Calculated properties

Ti4Ta2C5 (space group C2/m) was studied in DFT (r2SCAN), where its energy above hull equals 0.0 meV/atom, its cohesive energy equals 7.57 eV/atom, its states at Fermi level equals 0.32 per eV per atom, its unenhanced Sommerfeld coefficient equals 8.2 mJ/(mol K²), its density equals 8.09 g/cm³ and its formation energy with spin-orbit coupling equals -0.959 eV/atom.
monoclinic Cu3 O5 Sn1 (space group P21, no. 4) was studied in PET-OMat, harmonic, on a structure that the potential relaxed and DFT didn't, where its ratio of the lowest phonon gap's upper edge to its lower (1 if there is no gap) by a learned potential equals 1.01, its zero-point energy by a learned potential equals 57.8 meV per atom and its vibrational entropy at 298 K by a learned potential equals 196.2 J/(mol K).
Within r2SCAN+rVV10, monoclinic Ba1 I6 K5 (space group C2/m, no. 12) is found to have an energy above hull of 58 meV/atom, a cohesive energy of 2.91 eV/atom, a states at Fermi level of 0.44 per eV per atom, an unenhanced Sommerfeld coefficient of 12.5 mJ/(mol K²), a density of 3.53 g/cm³ and a formation energy with spin-orbit coupling of -1.601 eV/atom.
tetragonal La2 Ni1 P2 (space group I4/mmm, no. 139) (+1.5% (100) biaxial strain) was studied in PBEsol+DMFT, where its electronic heat capacity coefficient γ equals 4.375 mJ/(mol K²).
Within PBEsol+DMFT, trigonal La1 Ni2 Sc1 Sn2 (space group P-3m1, no. 164) is found to have an electronic heat capacity coefficient γ of 7.566 mJ/(mol K²).
monoclinic O6 P2 Rb2 Sr1 (space group C2/m, no. 12) was studied in DFT (r2SCAN), where its isochoric heat capacity (50 K) equals 65 J/(mol K), its isochoric heat capacity (100 K) equals 121 J/(mol K), its isochoric heat capacity (200 K) equals 175 J/(mol K), its isochoric heat capacity (298 K) equals 204 J/(mol K), its isochoric heat capacity (600 K) equals 246 J/(mol K) and its isochoric heat capacity (1000 K) equals 263 J/(mol K).
Within PBEsol+DMFT, tetragonal Ag1 Ti2 (space group I4/mmm, no. 139) is found to have an electronic heat capacity coefficient γ of 4.848 mJ/(mol K²).
Within DFT (r2SCAN), NaSr3Mg8 (space group R3m) is found to have an energy above hull of 27 meV/atom, a cohesive energy of 1.74 eV/atom, a states at Fermi level of 0.64 per eV per atom, an unenhanced Sommerfeld coefficient of 18.2 mJ/(mol K²) and a density of 2.17 g/cm³.